First-principles data

Q: What does r2SCAN give for Y3LuB4 [Cm]?
A: The D(E) averaged from about 0.2 eV below to about 0.2 eV above E_F is 0.581 states/eV per atom.

Q: What does LDA give for Ni2Te [Cmcm]?
A: The D(E) averaged from about 0.2 eV below to about 0.2 eV above E_F is 1.054 states/eV per atom.